First-principles data

Q: What does r2SCAN give for VMoPt6 (C2/m)?
A: The net magnetic moment is 0.00 μB/formula unit.

Q: What does r2SCAN give for Li4FePt5 (P-6m2) (remark: the magnetic order is undecided)?
A: The total magnetic moment per formula unit is 0.00 μB.

Task: estimate the vdW-DF3-opt2 result for Sn2O3 (P21/c).
Answer: net magnetic moment 0.00 μB/formula unit

Task: estimate the PBEsol+D3(BJ)+U+SOC result for NaGdSe2 (R-3m) (remark: other calculations of this phase find no net moment).
Answer: total magnetic moment 6.96 μB/formula unit

Task: estimate the r2SCAN+rVV10 result for Ba2YGaTe5 (Cmc21).
Answer: total spin moment per formula unit 0.00 μB

Q: What does r2SCAN+U give for MnAuF5 (P4/mmm)?
A: The net moment per formula unit is 0.00 μB.

Task: estimate the PBEsol result for Sc5Te2 (Cmcm).
Answer: total magnetic moment per formula unit 0.00 μB

Q: What does r2SCAN give for BaCaRuAlO6 (F-43m) (remark: not the ground state)?
A: The magnetic moment is 3.0 μB/formula unit.

Q: What does r2SCAN give for CaCrAs2 (R-3m)?
A: The total magnetic moment is 0.00 μB per formula unit.

Task: estimate the r2SCAN+U result for Ge2O3(SO4) (P1).
Answer: magnetic moment 0.00 μB/formula unit

Task: estimate the PBEsol result for Eu2Au4AgSn3 (P-4m2) (remark: another spin order may be lower).
Answer: magnetic moment per formula unit 13.89 μB

Q: What does HSE06 give for Sr3CuPtO6 (C2/c) (remark: other calculations of this phase find no net moment)?
A: The net magnetic moment is 1.00 μB per formula unit.

Q: What does HSE06 give for spinel CuRh2S4 (Fd-3m)?
A: The net magnetic moment is 0.71 μB per formula unit.

Q: What does MVS give for BaAuNiF6 (C2) (remark: another spin order may be lower)?
A: The net magnetisation per formula unit is 1.00 μ_B.

Q: What does PBE+U give for Rb2MnFeF6 (P4/mmm)?
A: The magnetic moment is 0.00 μB per formula unit.

Q: What does HSE06 give for La2Mn6Rh7RuO24 (R-3) (remark: the magnetic order is undecided)?
A: The total spin moment is 1.00 μB per formula unit.

Task: estimate the r2SCAN+rVV10 result for HgIBr (Pmc21).
Answer: total spin moment per formula unit 0.00 μB

Task: estimate the optB88-vdW result for Fe6GaGe (P-6m2).
Answer: magnetic moment 13.13 μB per formula unit

Task: estimate the PBEsol result for EuPd5 (Cmmm) (remark: another spin order may be lower).
Answer: net magnetic moment 6.50 μB per formula unit

Q: What does PW91 give for ScFeBC (P4mm) (remark: another spin order may be lower)?
A: The magnetic moment per formula unit is 1.56 μB.

Task: estimate the PBEsol result for Hg4CdTe5 (P21).
Answer: net moment per formula unit 0.00 μB

Task: estimate the vdW-DF-cx result for Ag3PSe4 (I-4).
Answer: magnetic moment per formula unit 0.00 μB

Task: estimate the r2SCAN+rVV10 result for B2SeS (R3m).
Answer: magnetic moment 0.00 μB/formula unit

Task: estimate the r2SCAN result for CoCuSn2 (I-4m2) (remark: another spin order may be lower).
Answer: total spin moment 1.45 μB per formula unit

Task: estimate the r2SCAN+rVV10 result for BeB2N2 (R-3m).
Answer: net magnetisation 0.00 μB per formula unit

Q: What does r2SCAN+rVV10 give for Ti5Ni3 (R-3m) (remark: the magnetic order is undecided)?
A: The net magnetisation is 1.57 μB per formula unit.

Q: What does r2SCAN+U give for NaLi2NpBr8 (P-1)?
A: The total magnetic moment is 0.00 μB per formula unit.

Task: estimate the r2SCAN result for ThCu2Ge2 (I4/mmm).
Answer: net magnetic moment 0.00 μB/formula unit

Q: What does r2SCAN give for AlSi2S (P-3m1)?
A: The total magnetic moment per formula unit is 0.00 μB.

Task: estimate the r2SCAN result for YCr2Si2C (P4/mmm).
Answer: magnetic moment per formula unit 0.00 μB

Task: estimate the r2SCAN result for Mg2InSbN4 (I-42m).
Answer: total magnetic moment per formula unit 0.00 μB

Task: estimate the r2SCAN result for Mn5B3 (I4/mcm).
Answer: total spin moment per formula unit 8.61 μB